{"formula": "beta-Pb3(PO4)2", "sg": "R-3m", "xc": "r2SCAN+rVV10", "field gradient Vzz (P) [×10²¹ V/m²]": -0.053, "field gradient's asymmetry (P)": 0.00}
{"formula": "cesium copper silver arsenide (Cs4CuAgAs2)", "sg": "C2/m", "xc": "r2SCAN+rVV10", "field gradient Vzz (Cs) [×10²¹ V/m²]": -6.84, "field gradient's asymmetry (Cs)": 0.16, "quadrupole coupling size (Cs) [MHz]": 0.567, "highest NQR line (Cs) [MHz]": 0.121, "field gradient Vzz (Cu) [×10²¹ V/m²]": -8.92, "field gradient's asymmetry (Cu)": 0.12}
{"formula": "SrAgAsO4", "sg": "Imma", "xc": "r2SCAN", "field gradient Vzz (As) [×10²¹ V/m²]": -9.13, "field gradient's asymmetry (As)": 0.68, "quadrupole coupling size (As) [MHz]": 68.7, "highest NQR line (As) [MHz]": 36.9}
{"formula": "RbTl2GaF6", "sg": "P21/c", "xc": "r2SCAN", "field gradient Vzz (Ga) [×10²¹ V/m²]": 1.17, "field gradient's asymmetry (Ga)": 0.83, "quadrupole coupling size (Ga) [MHz]": 4.84, "highest NQR line (Ga) [MHz]": 2.68}
{"formula": "intermetallic TaFe4Pd", "sg": "F-43m", "xc": "r2SCAN", "field gradient Vzz (Ta) [×10²¹ V/m²]": 0.00, "field gradient Vzz (Fe) [×10²¹ V/m²]": -5.76, "field gradient's asymmetry (Fe)": 0.00, "field gradient Vzz (Pd) [×10²¹ V/m²]": 0.00}
{"formula": "strontium aluminum telluride (SrAl2Te4)", "sg": "I422", "xc": "r2SCAN+rVV10", "field gradient Vzz (Sr) [×10²¹ V/m²]": 1.46, "field gradient's asymmetry (Sr)": 0.00, "quadrupole coupling size (Sr) [MHz]": 10.7, "highest NQR line (Sr) [MHz]": 1.79, "field gradient Vzz (Al) [×10²¹ V/m²]": 0.41, "field gradient's asymmetry (Al)": 0.25}
{"formula": "potassium molybdenum sulfide (K2MoS4)", "sg": "Pnma", "xc": "r2SCAN+rVV10", "field gradient Vzz (Mo) [×10²¹ V/m²]": 1.67, "field gradient's asymmetry (Mo)": 0.34, "quadrupole coupling size (Mo) [MHz]": 0.891, "highest NQR line (Mo) [MHz]": 0.261}
{"formula": "intermetallic SrPdPtSn2", "sg": "P4/nmm", "xc": "r2SCAN", "field gradient Vzz (Sr) [×10²¹ V/m²]": 0.46, "field gradient's asymmetry (Sr)": 0.00, "quadrupole coupling size (Sr) [MHz]": 3.37, "highest NQR line (Sr) [MHz]": 0.562, "field gradient Vzz (Pd) [×10²¹ V/m²]": -2.08, "field gradient's asymmetry (Pd)": 0.00}